[AM05] cristobalite-type BPO4 (I-4): unit cell volume = 130.6 Å³, number of formula units Z = 2
[DFT-LDA] ScHg₂AgSe₃S (Cm): unit cell volume = 415.0 Å³, number of formula units Z = 2
[r2SCAN+rVV10] SnHg₂S₄ (I-4): unit cell volume = 350.6 Å³, number of formula units Z = 2, volume per atom = 25.04 Å³
[DFT (PBEsol)] In₃Sc₂Mg (P2/m): unit cell volume (6 atoms) = 129.7 Å³, volume per atom = 21.62 Å³
[PET-OMAD-S (machine-learned potential)] ordered Ga₀.₅Al₀.₅BSb₂ (Amm2): unit cell volume = 366.9 Å³, number of atoms in the cell = 16
[r2SCAN meta-GGA] Zn₆Ti (R-3m): unit cell volume (hexagonal axes) = 317.9 Å³, number of formula units Z = 3
[r2SCAN meta-GGA] Nb6CuCd (Pm-3): unit cell volume (8 atoms) = 140.0 Å³
[r2SCAN meta-GGA] SrNaI₃ (R-3): unit cell volume (hexagonal axes, Z = 6) = 1290 Å³
[r2SCAN+rVV10] YFBr₂ (Immm): unit cell volume = 225.6 Å³, number of formula units Z = 2, volume per atom = 28.21 Å³
[EAM (force field)] Co₂Fe (P-3m1): unit cell volume = 33.71 Å³, number of formula units Z = 1
[r2SCAN meta-GGA] EuAlO(BO3) (P-6): unit cell volume (7 atoms) = 78.89 Å³
[PET-OMat-S (machine-learned potential)] Pd5NiGe3 (Amm2): unit cell volume = 267.9 Å³, number of atoms in the cell = 18
[PBE+D3] Sn₃Cd₃SSe₅ (P3m1): unit cell volume = 383.1 Å³, number of formula units Z = 1, volume per atom = 31.92 Å³
[SevenNet-0 (machine-learned potential)] Zn₃CdO₄ (Pm): unit cell volume = 215.4 Å³, number of formula units Z = 2
[r2SCAN meta-GGA] Al₅Mo₃Ti₂ (Cm): unit cell volume = 307.0 Å³, number of formula units Z = 2
[LAK] ZrHf₂Mg (P4mm): unit cell volume (4 atoms) = 93.75 Å³